compound & symmetry & functional & remark & total magnetic moment [μB per formula unit] \\
\hline
LiTiV2O6 & Cm & DFT (PBE) & another spin order may be lower & 3.0 \\
Y$_{3}$Cu$_{4}$Si$_{4}$ & #71 & r2SCAN meta-GGA & - & 0.00 \\